Crystal; Space group; Functional; Result
Mg₄O₈SnZr; P2/m, #10; rigid-ion Morse (force field); unit cell volume (Z = 1) 159.5 Å³
ZrTi3Nb3; P21/m; DFT (r2SCAN); volume of the conventional unit cell (Z = 2) 257.1 Å³